First-principles data

| Formula | Symmetry | System | Functional | net spin moment [μB per atom] |
|---|---|---|---|---|
| CaEuAuN | Cmcm, No. 63 | - | r2SCAN | 1.72 |
| Cu2ZnSnTe2S2 | C2, No. 5 | - | HSE06 | 0.00 |
| defect chalcopyrite MnGa2Se4 | - | ε_biax = -3.6% in the (001) plane | LDA | 0.71 |
| AsNi2GaO6 | R3, No. 146 | - | CAM-B3LYP | 0.00 |
| YRuO4 | P21/c, No. 14 | - | r2SCAN | 0.00 |
| Th8HfS17 | C2/m | - | r2SCAN | 0.04 |
| NaAgRhF6 | P42nm, No. 102 | - | r2SCAN | 0.11 |
| FePd6Sb | P4/mmm, No. 123 | - | LDA | 0.56 |
| Bi3InS6 | R3m, No. 160 | - | rev-vdW-DF2 | 0.00 |
| CrPt5 | P4/mmm | - | r2SCAN | 0.37 |
| C40 VSi2 | P6422, No. 181 | - | SCAN | 0.10 |
| HoSCl | Pmmn, No. 59 | - | LDA (VWN) | 1.33 |